DFT results

1. CsSrNp$_{2}$O$_{7}$ (C2/m): r2SCAN+U unit-cell volume (44 atoms) 795.1 Å³
2. BaHfAs$_{2}$O$_{8}$ (C2/m): r²SCAN unit-cell volume (24 atoms) 381.3 Å³